DFT results

r²SCAN+rVV10 predicts that Sb3AsS6 in P21/m has a volume of 24.7 Å³/atom.